r2SCAN meta-GGA predicts that berlinite (AlPO$_{4}$) (T/K = 600) has a cubic forces at classical thermal displacements percent of harmonic of 18.

r2SCAN meta-GGA predicts that TaNb9 (space group P4/mmm) has an interband ε2 (3 eV) of 19 and an interband ε2 (5 eV) of 22.

r2SCAN+U gives Ni$_{2}$MnRhO$_{6}$ (space group R3, no. 146) an electrons per atom (filled shells, Ni 3d) of 8.2, a band centre from the Fermi level (filled shells, Ni 3d) of -3.40 eV, an electrons per atom (filled shells, Mn 3d) of 4.8, a band centre from the Fermi level (filled shells, Mn 3d) of -4.70 eV, an electrons per atom (filled shells, Rh 4d) of 7.0 and a band centre from the Fermi level (filled shells, Rh 4d) of -3.23 eV.

a photovoltaic cell's simulation (drift-diffusion, with HSE06's gap and AMSET on r2SCAN's bands) gives Ca$_{2}$PbSnTe$_{4}$ (space group R-3m, no. 166) (light: sun, lifetime: 1, gap: HSE06, bands: semilocal) a cell efficiency in sunlight of 12.3 %, an open-circuit voltage in sunlight of 0.55 V, a short-circuit current per watt in sunlight of 312 mA/W and a fill factor in sunlight of 72 %.

r2SCAN+U+rVV10 gives NaCaTiCl$_{6}$ (space group C2/c, no. 15) an electron effective mass of 12.00 m_e.

r2SCAN meta-GGA gives CsPt(PO$_{4}$)$_{2}$ (space group R-3, no. 148) a mean Bader charge (Cs) of 0.92 e, a mean Bader charge (Pt) of 1.98 e, a mean Bader charge (P) of 3.86 e and a mean Bader charge (O) of -1.33 e.

DD-RSH-CAM predicts that a N vacancy ($\mathrm{V_{N}}$) in LiSi$_{2}$N$_{3}$ (space group Cmc2$_{1}$, no. 36) (crystallographic site 4a located at 0, 0.23, 0.57) (remark: further charges may be stable) has a transition level above valence band (-1/-3) of 6.35 eV and a transition level below conduction band (-1/-3) of 1.31 eV.

r2SCAN meta-GGA predicts that LuNi$_{5}$ (space group P6/mmm, no. 191) has a bulk modulus of 172 GPa.